Compound & Symmetry & System & Theory & Remark & net magnetic moment μ [μB per atom] \\
\hline
B₃Nb₂Rh₂ & Pca2₁ & - & r²SCAN & - & 0.00 \\
AuIrO₄ & P4₂/m & - & r²SCAN & the magnetic order is undecided & 0.15 \\
Al₇Co₅ & Amm2 & +1.5% shear strain between [100] and [010] & HISS & doubtful: the cells may be in different spin or electronic states, so their differences needn't come from the stated change & 0.50 \\
FeIrK₂O₆ & Fm3̄m & - & r2SCAN+U & - & 0.00 \\
Zr5CuAlTe2 & Cmc21 & - & r2SCAN+rVV10 & the magnetic order is undecided & 0.08 \\
CoF₆In & R3̄ & - & HSE06 & - & 0.50 \\
CuGe₄Hf₂ & Cmcm & - & r²SCAN & - & 0.00 \\
CaB2O4 & Pbcn & - & r2SCAN0 & - & 0.00 \\
NH4Cl & R3m & - & rev-vdW-DF2 & - & 0.00 \\
LaS₄Sb & I4₁/a & - & HSE06 & - & 0.00 \\
F₆Ni₂Ra & P3̄1m & - & r2SCAN+U & - & 0.00 \\
BiCaLa & I4/mmm & - & r²SCAN & - & 0.00 \\